Calculated properties

According to SCAN, AsCuS2 (P3m1, No. 156) has a volume of the conventional unit cell of 72.35 Å³ and a number of formula units Z of 1.
According to PBEsol, Cs4BiAsO5 (Cm, No. 8) has a volume of the conventional unit cell of 572.2 Å³ and a number of formula units Z of 2.